DFT results

1. MnTa3S6 (space group P6_322): r2SCAN with spin–orbit coupling MAE/V -0.34 MJ/m³, magnetic anisotropy ΔE -0.39 meV per magnetic atom, spin magnetisation 0.27 T
2. BaRhRuO6 (space group P312): r2SCAN with spin–orbit coupling MAE/V -0.75 MJ/m³, magnetic anisotropy ΔE -0.31 meV per magnetic atom
3. Sc6Co2In (space group Immm): r2SCAN with spin–orbit coupling MAE/V 0.025 MJ/m³, magnetic anisotropy ΔE 0.014 meV per magnetic atom
4. MnRhPtZn (space group F-43m): r2SCAN with spin–orbit coupling MAE/V 0.77 MJ/m³, magnetic anisotropy ΔE 0.27 meV per magnetic atom
5. FePdPt14 (space group Amm2): r2SCAN with spin–orbit coupling MAE/V 0.70 MJ/m³, magnetic anisotropy ΔE 1.1 meV per magnetic atom, spin magnetisation 0.37 T
6. VPO4 (space group Pnma): r2SCAN with spin–orbit coupling MAE/V 0.11 MJ/m³, magnetic anisotropy ΔE 0.048 meV per magnetic atom
7. Ni12Zn3Al (space group P4/mmm): r2SCAN with spin–orbit coupling MAE/V -0.073 MJ/m³, magnetic anisotropy ΔE -0.0067 meV per magnetic atom, spin magnetisation 0.35 T
8. MnRhPtCu (space group F-43m): r2SCAN with spin–orbit coupling MAE/V 5.86 MJ/m³, magnetic anisotropy ΔE 2.0 meV per magnetic atom
9. Mo13Mn3 (space group Amm2): r2SCAN with spin–orbit coupling MAE/V 0.70 MJ/m³, magnetic anisotropy ΔE 0.36 meV per magnetic atom, spin magnetisation 0.09 T
10. ZnMnN (space group R3m): r2SCAN with spin–orbit coupling MAE/V 0.54 MJ/m³, magnetic anisotropy ΔE 0.12 meV per magnetic atom
11. K2Ca2IrO6 (space group C2/m): r2SCAN with spin–orbit coupling MAE/V 4.81 MJ/m³, magnetic anisotropy ΔE 5.3 meV per magnetic atom
12. MnGeSe3 (space group R-3): r2SCAN with spin–orbit coupling MAE/V -1.75 MJ/m³, magnetic anisotropy ΔE -1.2 meV per magnetic atom, spin magnetisation 0.41 T
13. Mg4VRh5 (space group P4/mmm): r2SCAN with spin–orbit coupling MAE/V 0.068 MJ/m³, magnetic anisotropy ΔE 0.061 meV per magnetic atom
14. Co3Rh2 (space group C2/m): r2SCAN with spin–orbit coupling MAE/V 0.83 MJ/m³, magnetic anisotropy field H_K 1.4 T, dimensionless magnetic hardness (κ) 0.69, theoretical (BH)_max 437 kJ/m³, spin magnetisation 1.48 T
15. Sr3MgRu2O9 (space group P-3m1): r2SCAN with spin–orbit coupling MAE/V 0.25 MJ/m³, magnetic anisotropy ΔE 0.14 meV per magnetic atom
16. V4GaAsN2 (space group P-6m2): r2SCAN with spin–orbit coupling MAE/V -0.24 MJ/m³, magnetic anisotropy ΔE -0.035 meV per magnetic atom